## orthorhombic MgCoIr (No. 63)
DFT-PBEsol results
net moment: 0.00 μB per atom

## rhombohedral La₂YPt₉ (No. 166)
DFT-r2SCAN results
mean interband ε2 from 800 to 2500 nm: 44

## orthorhombic La₂Ti₃O₉ (No. 74)
DFT-r2SCAN results
volume: 12.6 Å³ per atom

## ZnV3O7 (Pnma)
r2SCAN+U results
bulk modulus: 81 GPa

## monoclinic Zr₂Au₆In (No. 12)
DFT-r2SCAN results
remark: metallic, and in good metals electrons carry most of the heat
bulk over shear modulus: 4.02
longitudinal sound speed: 3.63 km/s
transverse sound speed: 1.57 km/s
mean sound speed: 1.77 km/s
Debye temperature: 199 K
minimum lattice thermal conductivity: 0.53 W/(m K)

## defect stannite ZnIn₂Se₄ (No. 121)
r2SCAN+rVV10 and r2SCAN results
strongest infrared line: 199 cm-1
strongest infrared line's intensity: 690 km/mol
total infrared intensity: 1222 km/mol
highest polar longitudinal frequency: 241 cm-1

## cubic CaCu₃Ga₂Sb₂O₁₂ (No. 201)
DFT-r2SCAN results
volume: 10.4 Å³ per atom

## Cu2HgGeS2Se2 (Fmm2)
DFT-r2SCAN results
energy of formation: -0.34 eV per atom

## monoclinic Cu₃TiO₄ (No. 14)
DFT-HSE06 results
calculated band gap: 2.21 eV
measured: Cu3TiO4 (phase not stated): optical gap = 2.15 eV ((Ahν)^1/2 plot, UV-Vis DRS Tauc plot)

## monoclinic SrCaI₂Br₂ (No. 12)
r2SCAN+rVV10 results
calculated least direct gap: 4.47 eV
calculated band gap with spin-orbit coupling: 4.03 eV

## tetragonal SrCu₂(BO₃)₂ (No. 121)
DFT-r2SCAN results
hole mass (in the ab plane): 3.5 m_e

## HfZrO4 (Pc), vacancy of O next to interstitial H, an ordered alloy
DFT-HSE06 results
metastable transition level above valence band (+3/+2): 3.73 eV
metastable transition level below conduction band (+3/+2): 1.85 eV